Calculated properties

the sodium actinium lead sulfide NaAcPb2S4 (Cmme) was studied in PET-OMat-S+D3(BJ) (machine-learned potential), where its isotropic aggregate VS equals 2.049 km s⁻¹ and its Debye temperature from elastic constants equals 229.8 K. the potassium silver lead fluoride K2Ag2PbF6 (C2/m) was studied in DFT-r2SCAN, where its formation enthalpy equals -2.12 eV/atom. The (10-2) surface of CuTi2O2(PO4)2 (P21/c) (terminated by O over Ti, from the bulk band edges) was studied in DFT-HSE06, where its surface ionization energy equals 8.57 eV. Within r²SCAN+rVV10, the cesium silver ruthenium chloride Cs2AgRuCl6 (Fm-3m) is found to have a magnitude of CQ(Cl) of 36.3 MHz and a highest Cl NQR frequency of 18.2 MHz. palmierite (lead potassium sulfate) was studied in r²SCAN shifted to the HSE06 gap + SOC, where its static refractive index n(0) equals 1.73, its optical permittivity ε_opt equals 2.98, its refractive index at a wavelength of 589 nm equals 1.75, its zero-frequency electronic birefringence Δn(0) equals 0.002, its birefringence value (Δn) at λ = 589 nm equals 0.004 and its Abbe number equals 47. Experiment gives it a refractive index of 1.712 (palmierite, at 589 nm). MnIn2SnO6 (R3) (+1.5% biaxial strain in the (10-10) plane) was studied in DFT-r2SCAN, where its c equals 14.70 Å, its crystallographic density Dx equals 6.569 g cm⁻³, its nearest-neighbor distance averaged over all atoms equals 2.096 Å, its shortest Mn–X distance (X in the first shell) equals 2.108 Å, its distance from Mn to its farthest first-shell neighbor equals 2.377 Å and its lattice strain Δd/d0 of the (10-10) planes equals -1.348 %. the copper vanadium sulfide CuVS2 (R3m) was studied in r²SCAN shifted to the HSE06 gap, where its static refractive index n(0) equals 3.73, its optical permittivity ε_opt equals 13.9, its refractive index at a wavelength of 589 nm equals 3.58, its zero-frequency electronic birefringence Δn(0) equals 0.485, its birefringence value (Δn) at λ = 589 nm equals 0.763 and its direct-transition absorption onset at α = 1 × 10⁴ cm⁻¹ equals 1.44 eV. Co0.66Fe0.2B0.14 metallic glass was studied in DFT-r2SCAN (remark: a learned potential made the glass), where its mass density ρm equals 8.24 g cm⁻³.